DFT results

r2SCAN0, of the electrons alone, at long wavelengths predicts that Sr23BeHf4O32 (Cm) has an optical refractive index of 1.749 and a refractive index anisotropy (Δn) of 0.010.
In the lab, CoCl2 (R-3m) shows a refractive index of 1.51 (at 630 nm). BLYP gives CdCl2-type cobalt dichloride (R-3m) (remark: it relaxed far from the starting structure; of the electrons alone, at long wavelengths) an optical refractive index of 1.81 and a refractive index anisotropy (Δn) of 0.718.
When AgI (F-43m) is measured, the refractive index is 2.22 (sphalerite, at 589 nm). When AgI (iodyrite, P63mc) is measured, the size of the birefringence is 0.01 (single crystal, at 589 nm). r²SCAN gives zinc blende silver monoiodide (structure relaxed with r2SCAN+rVV10) (remark: of the electrons alone, at long wavelengths) an optical refractive index of 2.17 and a refractive index anisotropy (Δn) of 0.000.
r2SCAN, of the electrons alone, at long wavelengths predicts that ordered Sr0.25Ca0.75O (Pm-3m) has an optical refractive index of 1.878 and a refractive index anisotropy (Δn) of 0.000.
r2SCANh gives corundum-type Mg4Ta2O9 (remark: of the electrons alone, at long wavelengths) an optical refractive index of 1.87 and a refractive index anisotropy (Δn) of 0.0193.
Experimentally, NaF (Fm-3m) has a refractive index of 1.326 (single crystal, average index). r2SCAN with independent particles and HSE06's gap, at long wavelengths predicts that B1 sodium fluoride (structure from r2SCAN relaxation) has an optical refractive index of 1.33 and a refractive index anisotropy (Δn) of 0.000.
When ZrS2 (P-3m1) is measured, the refractive index is 1.74 (along c). r2SCAN+rVV10 predicts that 1T-zirconium disulphide (remark: of the electrons alone, at long wavelengths) has an optical refractive index of 2.84 and a refractive index anisotropy (Δn) of 0.822.
PBE0 predicts that CdCl2-type NiCl2 (R-3m) (remark: of the electrons alone, at long wavelengths) has an optical refractive index of 1.76 and a refractive index anisotropy (Δn) of 0.308.
Measurements on CaSnSiO5 (C2/c) find a refractive index of 1.784 (malayaite, at 589 nm, single value given for biaxial mineral). r2SCAN0 predicts that malayaite (CaSnSiO5) (remark: of the electrons alone, at long wavelengths) has an optical refractive index of 1.72 and a refractive index anisotropy (Δn) of 0.0429.